With derived from HSE06, and from the study of self-trapping (r2SCAN+rVV10, with the carrier's self-interaction removed), with any spin-orbit correction, we obtain for ScCuBa2O4 (#123) a calculated E_g (incl. any SOC shift) − STH level depth of 2.23 eV.
Calculations on NbOI2 (niobium oxide diiodide) (#5) with r2SCAN+rVV10 yield a mean atoms-in-molecules (AIM) charge on Nb of 1.96 e, a mean atoms-in-molecules (AIM) charge on O of -1.14 e and a mean atoms-in-molecules (AIM) charge on I of -0.41 e.
With DFT-r2SCAN, we obtain for CuZnTiP3O12 (#161) a band gap pressure coefficient of 28.6 meV/GPa, a calculated dE_g/d ln V of -4.13 eV, a calculated a_V (lowest direct gap) of -4.22 eV, a d ln μ/d ln V of the magnetic moment μ of -0.12 and a K of 144 GPa.
With DFT-r2SCAN, we obtain for Mg3Ga4Al4 (Immm) an elastic modulus c11 of 91.0 GPa, an elastic modulus c12 of 52.7 GPa, an elastic modulus c13 of 47.4 GPa, an elastic modulus c22 of 67.6 GPa, an elastic modulus c23 of 69.6 GPa and an elastic modulus c33 of 97.4 GPa.
Calculations on IrSnS4 (#12) with r2SCAN+rVV10 yield an E_exf per unit area of 23.3 meV Å⁻², an E_exf per atom of 88 meV atom⁻¹, an exfoliation energy from a more stable stacking of 29.6 meV Å⁻², a single-layer electronic density of states at the Fermi energy of 0.53 per eV per atom and a work function of the layer of 6.48 eV.
With r2SCAN+rVV10, we obtain for yttrium phosphide (100) on a KAgO(110) substrate a d_min (film–substrate) of 2.27 Å and an interface dipole (ID) of 2.57 eV.
With PBE0, we obtain for Mg on Hf's site next to Sr on Hf's site in monoclinic HfO2 (P21/c) (remark: the host may rearrange around Mg_Hf–Sr_Hf(-2); Mg_Hf–Sr_Hf(-4) may not be converged) a transition level (-2/-4) above E_v of 2.68 eV.
Calculations on ScPd2O4 (#88) with DFT-r2SCAN yield a plasma energy ħω_p of 3.09 eV, a Fermi velocity v_F (rms) of 5.23 ×10⁵ m/s, a ρ·λ of 26.9 ×10⁻¹⁶ Ω m², a ħω_p,min of 0.35 eV, a maximum plasma frequency of 3.78 eV and a ρλ along the most favorable axis of 18.0 ×10⁻¹⁶ Ω m².
With DFT-HSE06, we obtain for Ce2BaK3O6 (#12) a calculated energy gap of 0.6 eV.
Calculations on C7H7Br (#4) with r2SCAN+rVV10 shifted to the HSE06 gap yield a long-wavelength refractive index of 1.82, a clamped-ion dielectric permittivity ε(∞) of 3.30, a refractive index n (λ = 589 nm) of 1.87, an optical birefringence (λ → ∞) of 0.193, a Δn at 589 nm of 0.225 and an Abbe coefficient of 22.
Calculations on Ir12Rh3Fe (#123) with DFT-r2SCAN yield a magnetic moment of 0.0 μ_B/atom.
Calculations on Zn2Rh4HfGe (#123) with DFT-r2SCAN yield a number of 4s electrons per germanium atom in filled states of 1.4, a Ge 4s-band center vs. E_F (occupied states) of -10.20 eV, a number of 4p electrons per germanium atom in filled states of 3.0 and a Ge 4p-band center vs. E_F (occupied states) of -4.76 eV.
With DFT-r2SCAN, we obtain for Ca on the Ga site neighboring Fe on the Ga site in GaN (gallium nitride) an E_b ((Ca_Ga–Fe_Ga)^0 formed from Ca_Ga^0 + Fe_Ga^0, positive means attraction) of 0.70 eV and an E_b ((Ca_Ga–Fe_Ga)^-1 formed from Ca_Ga^-1 + Fe_Ga^0, positive means attraction) of 0.13 eV.
With isotropic Eliashberg theory in r2SCAN, we obtain for ZnCu2Ni (#123) a T_c (iso. Eliashberg, r2SCAN, incl. any SOC correction) of 0.0 K.
Calculations on interstitial H in Rb2Pt3S4 (Fmmm) (in the growth that favours it most) with r2SCAN+rVV10 with HSE06 band edges yield a formation energy in the +1 charge state with the Fermi level at the valence band maximum of 0.77 eV, a formation energy in the 0 charge state with the Fermi level at the valence band maximum of 2.27 eV and a formation energy in the -1 charge state with the Fermi level at the valence band maximum of 4.55 eV.
With DFT-r2SCAN, we obtain for Fe2HoB2 (#139) a heat of formation of -0.4 eV/atom.
With DFT-r2SCAN, we obtain for MgGa6Sn (P4/mmm) a heat of formation of 0.1 eV/atom.
With r2SCAN+rVV10 with HSE06 band edges, we obtain for gadolinium stannate (110) on top of barium magnesium fluoride (010) (remark: 4f levels left out) a VBO (Gd2Sn2O7 − BaMgF4) of 2.54 eV and a CBO (Gd2Sn2O7 − BaMgF4) of -2.37 eV.
Calculations on SeOH2 (Pca21) (at 3 GPa) with HSE06+D3 yield a CBM effective mass of 0.39 mₑ.
Calculations on Y2AgAu (P4/mmm) with DFT-r2SCAN yield a real permittivity ε′ at 633 nm of -3.8 and an Im(ε) at 633 nm of 5.8.
With DFT-r2SCAN, we obtain for RbPrW2O8 (C2/c) a valence-band separation E_v1 − E_v2 of 0.00 eV.
With DFT-r2SCAN, we obtain for Sn5P6O24 (#148) a m_h* (ab plane) of 9.6 mₑ and a hole effective mass along the c axis of 1.4 mₑ.
Calculations on HgCuRb2F6 (#139) with DFT-r2SCAN yield a J_s of 0.071 T.
With DFT-r2SCAN, we obtain for ScZnGa (P63mc) a Sc 3d projected DOS at the Fermi level (states/eV per Sc atom) of 0.31, a Zn 3d projected DOS at the Fermi level (states/eV per Zn atom) of 0.007, a Ga 4s projected DOS at the Fermi level (states/eV per Ga atom) of 0.003 and a Ga 4p projected DOS at the Fermi level (states/eV per Ga atom) of 0.085.
With DFT-r2SCAN, we obtain for PbP2O6 (#14) a calculated energy gap of 5.0 eV.
With r2SCAN+rVV10, we obtain for BaGaAlS4 (P4/nbm) a magnetic moment of 0.0 μ_B/atom.
With r2SCAN+rVV10, we obtain for Ga5P3Te3 (#25) a mean Ga on-site force constant of 149 N/m, a mean P on-site force constant of 186 N/m and a mean Te on-site force constant of 120 N/m.
Calculations on VFeEu2O6 (#14) with r2SCAN+U yield a Eu 5d projected DOS at the Fermi level (states/eV per Eu atom) of 0.033, a Eu 4f projected DOS at the Fermi level (states/eV per Eu atom) of 4.09, a Fe 3d projected DOS at the Fermi level (states/eV per Fe atom) of 0.23, a V 3d projected DOS at the Fermi level (states/eV per V atom) of 0.52 and an O 2p projected DOS at the Fermi level (states/eV per O atom) of 0.096.
With r2SCAN with HSE06 band edges, we obtain for Cl on the O site in GeNb2O6 (#9) (Wyckoff position 4a (0.06, 0.08, 0.29)) (remark: further charges may be stable) a donor level (+1/0) above E_v of 2.26 eV.
With r2SCAN+U, we obtain for MnSeO3 (manganese selenite) (#14) a formation energy relative to the convex hull of 0.0 meV atom⁻¹ and a calculated density of 4.17 g/cm3.
With r2SCAN + SOC, we obtain for electrons in the conduction band of anti-Ruddlesden-Popper Ca4Sb2O (#139) a 900 K Seebeck coefficient when doped to 1e+18 carriers per cubic centimeter of -501 μV K⁻¹, a 900 K Seebeck coefficient when doped to 1e+19 carriers per cubic centimeter of -309 μV K⁻¹ and a 900 K Seebeck coefficient when doped to 1e+20 carriers per cubic centimeter of -142 μV K⁻¹.
With PET-MAD-S 1.6 (machine-learned potential), we obtain for Ta3P5 (#63) a lowest zone-center optical phonon frequency (negative if imaginary) of 37.73 cm-1.